formula; symmetry; method; heat of formation [eV per atom]
ZnCr₂N; R3m; r²SCAN; -0.3